Computed values

Calculations on V11Fe6B2 (space group Cmmm, orthorhombic) with r²SCAN yield a unit-cell volume of 457.5 Å³ and a number of formula units Z of 2.
Calculations on NiAl3 (space group R-3m) with CHGNet 0.3.0 (machine-learned potential) yield a conventional cell volume (hexagonal axes) of 172.4 Å³, a number of formula units Z of 3 and a volume per atom of 14.37 Å³.
With r2SCAN+D4, we obtain for gray As (space group R-3m) a cell volume V (hexagonal axes) of 132.4 Å³, a number of atoms in the cell of 6 and a volume per atom of 22.06 Å³.
With MACE-MPA-0 (machine-learned potential), we obtain for Ag2HgGeS2Se2 (space group C2) a volume of the unit cell (Z = 2) of 410.4 Å³ and a volume per atom of 25.65 Å³.
Calculations on TiRh2Cu (space group Pmmn, orthorhombic) with r²SCAN yield a cell volume of 108.4 Å³ and a number of formula units Z of 2.
Calculations on B2AsSb (space group R3m, rhombohedral) with PBEsol yield a cell volume V (hexagonal axes) of 189.5 Å³ and a number of formula units Z of 3.
With r2SCAN+D3(BJ)-ATM, we obtain for LaNbO4 (space group P2/c, monoclinic) a cell volume of 164.4 Å³, a number of formula units Z of 2 and a volume per atom of 13.70 Å³.
Calculations on CdSn2O2(PO4)2 (space group P21/c) with r2SCAN+rVV10 yield a unit cell volume of 374.7 Å³ and a number of formula units Z of 2.